{"formula": "rhombohedral PtRuF6", "sg": "R-3, rhombohedral", "xc": "r2SCAN linear response, Monte Carlo", "antiferromagnetic ordering temperature T_N from linear-response exchange parameters [K]": 252}
{"formula": "orthorhombic BaFe2OS2", "sg": "Pmmn, orthorhombic", "case": "transition: Néel", "xc": "r2SCAN linear response, Monte Carlo", "antiferromagnetic ordering temperature T_N from linear-response exchange parameters [K]": 342}